First-principles data

monoclinic ThGeF8 in Cm, No. 8 by PET-MAD, quasi-harmonic to first order, at constant pressure, on a structure that the potential relaxed and DFT didn't -> constant-pressure heat capacity at room temperature from a machine-learning potential 208 J/(mol K)
B2 MgRh by PBEsol, quasi-harmonic to first order, at constant pressure, with the electrons' part, if any -> isobaric heat capacity Cp at room temperature (PBEsol) 47.4 J/(mol K)